crystal & space group & theory & result \\
\hline
Pt$_3$Ni$_2$Al & Cmmm, no. 65 & DFT (PBEsol) & unit-cell volume 317.2 Å³; number of formula units Z 4 \\
NaMg3Fe2H12 & Pn-3m & DFT (r2SCAN) & cell volume (Z = 2) 273.6 Å³; volume per atom 7.600 Å³ \\
Cd2SSe & P3m1 & DFT (PBE) & cell volume 110.8 Å³; number of atoms in the cell 4; volume per atom 27.69 Å³ \\
TiFe$_4$Ir & F-43m, no. 216 & MACE-MPA-0 (machine-learned potential) & unit cell volume 307.8 Å³; number of atoms in the cell 24; volume per atom 12.82 Å³ \\